Computed values

Formula & Space group & Method & Result \\
\hline
LaAcSn6 & P4/mmm & DFT (r2SCAN) & interband imaginary permittivity ε″ at 0.5 eV 87; interband imaginary permittivity ε″ at 0.75 eV 41; interband imaginary permittivity ε″ at 1 eV 44; interband imaginary permittivity ε″ at 1.25 eV 37; interband imaginary permittivity ε″ at 1.5 eV 30; interband imaginary permittivity ε″ at 2 eV 19 \\
Ni$_{2}$AlSi & P2$_{1}$ & DFT (r2SCAN) & interband imaginary permittivity ε″ at 0.5 eV 23; interband imaginary permittivity ε″ at 0.75 eV 15; interband imaginary permittivity ε″ at 1 eV 13; interband imaginary permittivity ε″ at 1.25 eV 17; interband imaginary permittivity ε″ at 1.5 eV 23; interband imaginary permittivity ε″ at 2 eV 23 \\
Ca$_{2}$Pd$_{3}$Ga$_{4}$ & Cmce & DFT (r2SCAN) & interband imaginary permittivity ε″ at 3 eV 7.5; interband imaginary permittivity ε″ at 5 eV 5.5 \\
Pt$_{2}$AuIn & I4/mmm & DFT (r2SCAN) & interband imaginary permittivity ε″ at 3 eV 11; interband imaginary permittivity ε″ at 5 eV 6.1 \\
MgMnCu4 & F-43m & DFT (r2SCAN) & interband imaginary permittivity ε″ at 3 eV 8.1; interband imaginary permittivity ε″ at 5 eV 5.0 \\
Ta$_{2}$Ni$_{9}$Zn & P4/mmm & DFT (r2SCAN) & interband imaginary permittivity ε″ at 0.5 eV 7.5; interband imaginary permittivity ε″ at 0.75 eV 24; interband imaginary permittivity ε″ at 1 eV 47; interband imaginary permittivity ε″ at 1.25 eV 63; interband imaginary permittivity ε″ at 1.5 eV 54; interband imaginary permittivity ε″ at 2 eV 36 \\
MgHfZnGa & Pmmm & DFT (r2SCAN) & interband imaginary permittivity ε″ at 3 eV 18; interband imaginary permittivity ε″ at 5 eV 9.9 \\
Ag$_{3}$TeSe & R32 & DFT (r2SCAN) & interband imaginary permittivity ε″ at 0.5 eV 45; interband imaginary permittivity ε″ at 0.75 eV 30; interband imaginary permittivity ε″ at 1 eV 23; interband imaginary permittivity ε″ at 1.25 eV 17; interband imaginary permittivity ε″ at 1.5 eV 8.0; interband imaginary permittivity ε″ at 2 eV 3.6 \\
Sc2RhGa2 & C2/m & DFT (r2SCAN) & interband imaginary permittivity ε″ at 0.5 eV 52; interband imaginary permittivity ε″ at 0.75 eV 36; interband imaginary permittivity ε″ at 1 eV 36; interband imaginary permittivity ε″ at 1.25 eV 29; interband imaginary permittivity ε″ at 1.5 eV 23; interband imaginary permittivity ε″ at 2 eV 17 \\
Ni5AsSe2 & I4/mmm & r2SCAN+rVV10 & interband imaginary permittivity ε″ at 0.5 eV 21; interband imaginary permittivity ε″ at 0.75 eV 25; interband imaginary permittivity ε″ at 1 eV 27; interband imaginary permittivity ε″ at 1.25 eV 29; interband imaginary permittivity ε″ at 1.5 eV 31; interband imaginary permittivity ε″ at 2 eV 19 \\
CaPdZnGe$_{2}$ & I$\bar{4}$m2 & DFT (r2SCAN) & interband imaginary permittivity ε″ at 3 eV 17; interband imaginary permittivity ε″ at 5 eV 7.2 \\
GdAu$_{2}$Si$_{2}$ & I4/mmm & DFT (r2SCAN) & interband imaginary permittivity ε″ at 0.5 eV 14; interband imaginary permittivity ε″ at 0.75 eV 30; interband imaginary permittivity ε″ at 1 eV 30; interband imaginary permittivity ε″ at 1.25 eV 25; interband imaginary permittivity ε″ at 1.5 eV 20; interband imaginary permittivity ε″ at 2 eV 19 \\
Sr$_{2}$Au$_{3}$Ga$_{4}$Sb & P$\bar{4}$m2 & DFT (r2SCAN) & interband imaginary permittivity ε″ at 0.5 eV 65; interband imaginary permittivity ε″ at 0.75 eV 66; interband imaginary permittivity ε″ at 1 eV 51; interband imaginary permittivity ε″ at 1.25 eV 30; interband imaginary permittivity ε″ at 1.5 eV 22; interband imaginary permittivity ε″ at 2 eV 17 \\
Ni$_{2}$Pt$_{3}$Au & P4/mmm & DFT (r2SCAN) & interband imaginary permittivity ε″ at 3 eV 11; interband imaginary permittivity ε″ at 5 eV 5.0 \\
Ni$_{4}$AuZn$_{5}$ & P4/mmm & DFT (r2SCAN) & interband imaginary permittivity ε″ at 3 eV 9.0; interband imaginary permittivity ε″ at 5 eV 7.7 \\
Zr$_{4}$RhIr & I422 & DFT (r2SCAN) & interband imaginary permittivity ε″ at 0.5 eV 87; interband imaginary permittivity ε″ at 0.75 eV 69; interband imaginary permittivity ε″ at 1 eV 41; interband imaginary permittivity ε″ at 1.25 eV 37; interband imaginary permittivity ε″ at 1.5 eV 26; interband imaginary permittivity ε″ at 2 eV 25 \\
Sc$_{2}$NiAg & P4/mmm & DFT (r2SCAN) & interband imaginary permittivity ε″ at 0.5 eV 29; interband imaginary permittivity ε″ at 0.75 eV 18; interband imaginary permittivity ε″ at 1 eV 14; interband imaginary permittivity ε″ at 1.25 eV 8.4; interband imaginary permittivity ε″ at 1.5 eV 7.5; interband imaginary permittivity ε″ at 2 eV 6.4 \\
SrIn$_{2}$Ge$_{2}$ & P$\bar{3}$m1 & DFT (r2SCAN) & interband imaginary permittivity ε″ at 3 eV 24; interband imaginary permittivity ε″ at 5 eV 8.6 \\
Ag8Sn3 & C2/m & DFT (r2SCAN) & interband imaginary permittivity ε″ at 3 eV 9.5; interband imaginary permittivity ε″ at 5 eV 4.1 \\
CaLa2SnN & P4/mmm & r2SCAN+rVV10 & interband imaginary permittivity ε″ at 0.5 eV 16; interband imaginary permittivity ε″ at 0.75 eV 12; interband imaginary permittivity ε″ at 1 eV 10; interband imaginary permittivity ε″ at 1.25 eV 7.5; interband imaginary permittivity ε″ at 1.5 eV 7.3; interband imaginary permittivity ε″ at 2 eV 10 \\
Ba$_{3}$Pt$_{2}$Ag$_{4}$ & C2/m & DFT (r2SCAN) & interband imaginary permittivity ε″ at 3 eV 9.0; interband imaginary permittivity ε″ at 5 eV 3.7 \\
CaYPt$_{2}$P$_{2}$ & P$\bar{3}$m1 & DFT (r2SCAN) & interband imaginary permittivity ε″ at 0.5 eV 18; interband imaginary permittivity ε″ at 0.75 eV 24; interband imaginary permittivity ε″ at 1 eV 34; interband imaginary permittivity ε″ at 1.25 eV 33; interband imaginary permittivity ε″ at 1.5 eV 13; interband imaginary permittivity ε″ at 2 eV 8.3 \\
HoBe$_{13}$ & Fm$\bar{3}$c & DFT (r2SCAN) & interband imaginary permittivity ε″ at 3 eV 13; interband imaginary permittivity ε″ at 5 eV 12 \\
Ba$_{3}$Pt$_{7}$Cu$_{2}$ & R$\bar{3}$m & DFT (r2SCAN) & interband imaginary permittivity ε″ at 0.5 eV 27; interband imaginary permittivity ε″ at 0.75 eV 19; interband imaginary permittivity ε″ at 1 eV 18; interband imaginary permittivity ε″ at 1.25 eV 21; interband imaginary permittivity ε″ at 1.5 eV 33; interband imaginary permittivity ε″ at 2 eV 26 \\
Pt$_{2}$Ga$_{5}$ & C2/c & DFT (r2SCAN) & interband imaginary permittivity ε″ at 0.5 eV 53; interband imaginary permittivity ε″ at 0.75 eV 38; interband imaginary permittivity ε″ at 1 eV 35; interband imaginary permittivity ε″ at 1.25 eV 35; interband imaginary permittivity ε″ at 1.5 eV 37; interband imaginary permittivity ε″ at 2 eV 33 \\
MoPd$_{4}$Pt$_{4}$ & I4/mmm & DFT (r2SCAN) & interband imaginary permittivity ε″ at 0.5 eV 105; interband imaginary permittivity ε″ at 0.75 eV 79; interband imaginary permittivity ε″ at 1 eV 79; interband imaginary permittivity ε″ at 1.25 eV 76; interband imaginary permittivity ε″ at 1.5 eV 62; interband imaginary permittivity ε″ at 2 eV 36 \\
Ba$_{2}$AuIn$_{4}$Ge$_{3}$ & P$\bar{4}$m2 & DFT (r2SCAN) & interband imaginary permittivity ε″ at 3 eV 15; interband imaginary permittivity ε″ at 5 eV 5.7 \\
L12 VPt$_{3}$ & - & DFT (r2SCAN) & interband imaginary permittivity ε″ at 0.5 eV 59; interband imaginary permittivity ε″ at 0.75 eV 54; interband imaginary permittivity ε″ at 1 eV 34; interband imaginary permittivity ε″ at 1.25 eV 31; interband imaginary permittivity ε″ at 1.5 eV 40; interband imaginary permittivity ε″ at 2 eV 34 \\
La$_{2}$HfZrPt$_{2}$ & Ibam & DFT (r2SCAN) & interband imaginary permittivity ε″ at 0.5 eV 22; interband imaginary permittivity ε″ at 0.75 eV 17; interband imaginary permittivity ε″ at 1 eV 16; interband imaginary permittivity ε″ at 1.25 eV 19; interband imaginary permittivity ε″ at 1.5 eV 21; interband imaginary permittivity ε″ at 2 eV 19 \\
BaAl2 & Fd-3m & DFT (r2SCAN) & interband imaginary permittivity ε″ at 0.5 eV 39; interband imaginary permittivity ε″ at 0.75 eV 48; interband imaginary permittivity ε″ at 1 eV 35; interband imaginary permittivity ε″ at 1.25 eV 29; interband imaginary permittivity ε″ at 1.5 eV 30; interband imaginary permittivity ε″ at 2 eV 16 \\
Hf$_{2}$Pd$_{2}$Ag$_{2}$InAl & P$\bar{4}$m2 & DFT (r2SCAN) & interband imaginary permittivity ε″ at 3 eV 11; interband imaginary permittivity ε″ at 5 eV 10 \\
LaNi2Si3 & I4/mmm & DFT (r2SCAN) & interband imaginary permittivity ε″ at 3 eV 13; interband imaginary permittivity ε″ at 5 eV 9.9 \\